{"compound": "cubic B1 Ir3 Ti1", "space_group": "Pm-3m", "method": "r2SCAN, for the best-conducting or the mean polarisation", "energy of the lowest plasmon for the best-conducting or the mean polarisation [eV]": 11.08}
{"compound": "tetragonal Cu1 Sb3 Zr2", "space_group": "P-4m2", "method": "r2SCAN, for the best-conducting or the mean polarisation", "remark": "above a zero of ε1 at 1.24 eV that is too damped to count", "energy of the lowest plasmon for the best-conducting or the mean polarisation [eV]": 16.81}
{"compound": "monoclinic Lu1 S6 Zr3", "space_group": "C2/m", "system": "wavelength: 633, thickness: 200", "method": "PBEsol, for the best-conducting or the mean polarisation", "remark": "above a zero of ε1 at 1.69 eV that is too damped to count", "energy of the lowest plasmon for the best-conducting or the mean polarisation [eV]": 19.42}
{"compound": "tetragonal Al3 Ga1 Ni3 Si2", "space_group": "I-4m2", "system": "wavelength: 633, thickness: 10", "method": "PBE, for the best-conducting or the mean polarisation", "energy of the lowest plasmon for the best-conducting or the mean polarisation [eV]": 1.91}
{"compound": "hexagonal Ac1 Ba1 Te2", "space_group": "P63/mmc", "system": "wavelength: 633, thickness: 200", "method": "PBEsol, for the best-conducting or the mean polarisation", "energy of the lowest plasmon for the best-conducting or the mean polarisation [eV]": 10.49}
{"compound": "1T-TaS2", "method": "r2SCAN, for the best-conducting or the mean polarisation", "remark": "above a zero of ε1 at 2.75 eV that is too damped to count", "energy of the lowest plasmon for the best-conducting or the mean polarisation [eV]": 21.88}
{"compound": "rhombohedral N2 Y1 Zr1", "space_group": "R-3m", "method": "r2SCAN, for the best-conducting or the mean polarisation", "energy of the lowest plasmon for the best-conducting or the mean polarisation [eV]": 2.39}
{"compound": "cubic Al16 Ru7 Sc6", "space_group": "Fm-3m", "method": "r2SCAN, for the best-conducting or the mean polarisation", "remark": "above a zero of ε1 at 0.53 eV that is too damped to count", "energy of the lowest plasmon for the best-conducting or the mean polarisation [eV]": 18.55}
{"compound": "tetragonal Ba1 Cd2 In2", "space_group": "I4/mmm", "system": "wavelength: 300, thickness: 10", "method": "PBEsol, for the best-conducting or the mean polarisation", "energy of the lowest plasmon for the best-conducting or the mean polarisation [eV]": 9.34}
{"compound": "rhombohedral Al1 Ca2 Ir1", "space_group": "R3m", "system": "wavelength: 633, thickness: 10", "method": "r2SCAN, for the best-conducting or the mean polarisation", "energy of the lowest plasmon for the best-conducting or the mean polarisation [eV]": 8.71}
{"compound": "ScGaAl2", "space_group": "P4/mmm", "system": "wavelength: 633, thickness: 10", "method": "PBE, for the best-conducting or the mean polarisation", "energy of the lowest plasmon for the best-conducting or the mean polarisation [eV]": 14.52}
{"compound": "trigonal Pb3 S17 Zn17", "space_group": "P3m1", "system": "wavelength: 555, thickness: 200", "method": "r2SCAN, for the best-conducting or the mean polarisation", "remark": "above a zero of ε1 at 0.92 eV that is too damped to count", "energy of the lowest plasmon for the best-conducting or the mean polarisation [eV]": 16.71}
{"compound": "trigonal Mo1 S4 Ta1", "space_group": "P3m1", "system": "wavelength: 633, thickness: 10", "method": "r2SCAN, for the best-conducting or the mean polarisation", "energy of the lowest plasmon for the best-conducting or the mean polarisation [eV]": 0.86, "photon energy at which transitions between bands give an ε2 of 1 for the best-conducting or the mean polarisation [eV]": 0.85}
{"compound": "WI2F6", "space_group": "Fmm2", "method": "r2SCAN, for the best-conducting or the mean polarisation", "remark": "above a zero of ε1 at 1.95 eV that is too damped to count", "energy of the lowest plasmon for the best-conducting or the mean polarisation [eV]": 4.64}
{"compound": "orthorhombic Ca1 Ga1 Mg1 N1", "space_group": "Pmmn", "method": "r2SCAN+rVV10, for the best-conducting or the mean polarisation", "energy of the lowest plasmon for the best-conducting or the mean polarisation [eV]": 3.80}
{"compound": "orthorhombic Bi1 C1 Hf3", "space_group": "Cmcm", "method": "r2SCAN, for the best-conducting or the mean polarisation", "energy of the lowest plasmon for the best-conducting or the mean polarisation [eV]": 18.50}
{"compound": "orthorhombic Mg2 Ni1 Y1", "space_group": "Cmcm", "method": "r2SCAN, for the best-conducting or the mean polarisation", "energy of the lowest plasmon for the best-conducting or the mean polarisation [eV]": 11.88}
{"compound": "rhombohedral Ag2 Na2 Sn1", "space_group": "R-3m", "system": "wavelength: 633, thickness: 10", "method": "PBEsol, for the best-conducting or the mean polarisation", "remark": "above a zero of ε1 at 2.35 eV that is too damped to count", "energy of the lowest plasmon for the best-conducting or the mean polarisation [eV]": 9.20}
{"compound": "monoclinic Hf2 Sb3 Te1", "space_group": "Cm", "method": "r2SCAN+rVV10, for the best-conducting or the mean polarisation", "energy of the lowest plasmon for the best-conducting or the mean polarisation [eV]": 17.64}
{"compound": "orthorhombic Ba1 Ga1 Pt1", "space_group": "Pnma", "system": "wavelength: 633, thickness: 10", "method": "PBE, for the best-conducting or the mean polarisation", "energy of the lowest plasmon for the best-conducting or the mean polarisation [eV]": 10.74}
{"compound": "tetragonal Ba1 In1 Rh1 Sn2", "space_group": "I4mm", "method": "r2SCAN, for the best-conducting or the mean polarisation", "energy of the lowest plasmon for the best-conducting or the mean polarisation [eV]": 11.32}
{"compound": "NaLi2Cu2S3", "space_group": "P-3m1", "method": "r2SCAN, for the best-conducting or the mean polarisation", "energy of the lowest plasmon for the best-conducting or the mean polarisation [eV]": 1.93}
{"compound": "orthorhombic ordered Mg0.125Cd0.625Zn0.25", "space_group": "Amm2", "method": "r2SCAN, for the best-conducting or the mean polarisation", "energy of the lowest plasmon for the best-conducting or the mean polarisation [eV]": 8.81}
{"compound": "cubic Pt6 Sc1 V1", "space_group": "Fm-3m", "method": "r2SCAN, for the best-conducting or the mean polarisation", "energy of the lowest plasmon for the best-conducting or the mean polarisation [eV]": 11.59}